Y2Au4ZnIn (P4/mmm) was studied in r²SCAN, where its ε″ (interband, 0.5 eV) equals 78, its ε″ (interband, 0.75 eV) equals 51, its ε″ (interband, 1 eV) equals 35, its ε″ (interband, 1.25 eV) equals 25, its ε″ (interband, 1.5 eV) equals 20 and its ε″ (interband, 2 eV) equals 9.6.

Within r²SCAN, intermetallic Ca2Ir2Zn3Sn (Cm, monoclinic) is found to have an ε″ (interband, 3 eV) of 9.6 and an ε″ (interband, 5 eV) of 4.7.

intermetallic Cu5Au2Zn (I4/mmm, tetragonal) was studied in r²SCAN, where its ε″ (interband, 0.5 eV) equals 61, its ε″ (interband, 0.75 eV) equals 26, its ε″ (interband, 1 eV) equals 19, its ε″ (interband, 1.25 eV) equals 10, its ε″ (interband, 1.5 eV) equals 5.6 and its ε″ (interband, 2 eV) equals 4.9.

intermetallic Sc6Ir5In (Immm, orthorhombic) was studied in r²SCAN, where its ε″ (interband, 0.5 eV) equals 120, its ε″ (interband, 0.75 eV) equals 141, its ε″ (interband, 1 eV) equals 63, its ε″ (interband, 1.25 eV) equals 29, its ε″ (interband, 1.5 eV) equals 19 and its ε″ (interband, 2 eV) equals 9.6.

Within r²SCAN, the strontium nickel phosphide SrNi5P2 (Immm, orthorhombic) is found to have an ε″ (interband, 3 eV) of 7.8 and an ε″ (interband, 5 eV) of 5.3.

Within r²SCAN, LaYPdAu (Amm2) is found to have an ε″ (interband, 3 eV) of 7.9 and an ε″ (interband, 5 eV) of 6.1.

MnPd5Sb (P4/mmm) was studied in r²SCAN, where its ε″ (interband, 0.5 eV) equals 30, its ε″ (interband, 0.75 eV) equals 27, its ε″ (interband, 1 eV) equals 24, its ε″ (interband, 1.25 eV) equals 27, its ε″ (interband, 1.5 eV) equals 34 and its ε″ (interband, 2 eV) equals 25.

intermetallic PaCu4Al2 (I4/mmm, tetragonal) was studied in r²SCAN, where its ε″ (interband, 0.5 eV) equals 48, its ε″ (interband, 0.75 eV) equals 42, its ε″ (interband, 1 eV) equals 44, its ε″ (interband, 1.25 eV) equals 32, its ε″ (interband, 1.5 eV) equals 29 and its ε″ (interband, 2 eV) equals 28.

the yttrium platinum phosphide YPt3P (I4mm, tetragonal) was studied in r²SCAN, where its ε″ (interband, 3 eV) equals 13 and its ε″ (interband, 5 eV) equals 7.4.

the titanium ruthenium phosphide TiRuP (P-62m, hexagonal) was studied in r²SCAN, where its ε″ (interband, 3 eV) equals 19 and its ε″ (interband, 5 eV) equals 8.8.

intermetallic NbWIr2 (P4/mmm, tetragonal) was studied in r²SCAN, where its ε″ (interband, 0.5 eV) equals 30, its ε″ (interband, 0.75 eV) equals 15, its ε″ (interband, 1 eV) equals 11, its ε″ (interband, 1.25 eV) equals 13, its ε″ (interband, 1.5 eV) equals 17 and its ε″ (interband, 2 eV) equals 26.

intermetallic NbIr4Zn3 (P4/mmm, tetragonal) was studied in r²SCAN, where its ε″ (interband, 0.5 eV) equals 14, its ε″ (interband, 0.75 eV) equals 17, its ε″ (interband, 1 eV) equals 16, its ε″ (interband, 1.25 eV) equals 19, its ε″ (interband, 1.5 eV) equals 24 and its ε″ (interband, 2 eV) equals 20.

Within r²SCAN+rVV10, ZnTe (Cmcm) is found to have an ε″ (interband, 3 eV) of 14 and an ε″ (interband, 5 eV) of 10.

Within r²SCAN, intermetallic Mg7Ag2Au2 (Imm2, orthorhombic) is found to have an ε″ (interband, 3 eV) of 7.8 and an ε″ (interband, 5 eV) of 2.2.

Within r²SCAN, NiSbAs (P2/m, monoclinic) is found to have an ε″ (interband, 0.5 eV) of 45, an ε″ (interband, 0.75 eV) of 28, an ε″ (interband, 1 eV) of 25, an ε″ (interband, 1.25 eV) of 24, an ε″ (interband, 1.5 eV) of 32 and an ε″ (interband, 2 eV) of 33.

Within r²SCAN, intermetallic SrHg2 (Imma, orthorhombic) is found to have an ε″ (interband, 3 eV) of 7.2 and an ε″ (interband, 5 eV) of 3.5.